First-principles data

Within r2SCAN with HSE06 band edges, a substitutional arsenic impurity at the silicon site in 21R-silicon carbide (space group R3m) (Wyckoff position 3a (0, 0, 0.62)) is found to have an ε(+/0) − E_v of 2.67 eV and an E_c − ε(+/0) of 0.07 eV. When SiC (4H, P63mc) is measured, the defect level below the conduction band is 127 meV (for As, donor, cubic site).
CaAl2Se4 (space group I422) was studied in r2SCAN+rVV10, where its E_above_hull equals 29 meV atom⁻¹, its cohesive energy of the solid equals 4.30 eV atom⁻¹ and its volumetric mass density equals 3.91 g/cm^3.
NaMnBr3 (space group Ama2) was studied in HSE06, where its maximum absolute local magnetic moment on Mn (atomic-sphere integration) equals 4.40 Bohr magnetons.
Pt2Ge (space group P6_3/mmc) was studied in PBEsol (remark: without LO-TO splitting), where its top zone-centre optical mode equals 249 1/cm.
VMoN (space group P31m) was studied in r2SCAN, where its resistivity ρ at 300 K equals 65 micro-ohm cm.
Holes in Ag2GeTeS2 (space group Imm2) was studied in r2SCAN + SOC (remark: The undoped crystal's own electrons and holes change the coefficient by 10 μV/K or more up to 10¹⁸ per cm³ at 600 K and up to 10¹⁹ at 900 K, and the second set's often at heavier doping and lower temperature too. Those values, of which some even have their sign reversed, hang on the gap, and on giving electrons and holes the same relaxation time. r2SCAN usually makes a gap too narrow. HSE06 gives these bands a gap of 0.97 eV), where its max. power factor/τ (T = 300 K) equals 6.6 ×10¹⁰ W/(m K² s), its max. power factor/τ (T = 600 K) equals 15 ×10¹⁰ W/(m K² s) and its max. power factor/τ (T = 900 K) equals 24 ×10¹⁰ W/(m K² s).
CuAg2TaSSe3 (space group Cm) was studied in PET-OMat-S+D3(BJ) (machine-learned potential), where its bulk modulus B equals 31 GPa.
Within r2SCAN+U, PuTaO6 (space group C2/m) is found to have a mean Bader effective charge Q_B of Pu of 2.89 e, a mean Bader effective charge Q_B of Ta of 3.06 e and a mean Bader effective charge Q_B of O of -0.99 e.
NiCuC4N4 (space group Cmcm) was studied in rVV10, where its cell volume per atom equals 15 A^3/atom.
Within r2SCAN, Zr2V4Al3N3 (space group C2/c) is found to have an average Bader volume per Zr atom of 14.1 Å3, an average Bader volume per V atom of 10.7 Å3, an average Bader volume per Al atom of 17.4 Å3 and an average Bader volume per N atom of 10.4 Å3.
Within HSE06+BSE, Y2VPO8 (space group I-4m2) is found to have a binding energy E_b of the lowest-energy direct exciton of 1.529 eV, a lowest bright exciton energy of 3.483 eV and a n(589 nm) with excitonic effects of 1.892.
Within r2SCAN, Sr6In2Ga (space group Fmmm) is found to have an average Bader volume per Sr atom of 29.3 Å3, an average Bader volume per In atom of 62.2 Å3 and an average Bader volume per Ga atom of 57.9 Å3.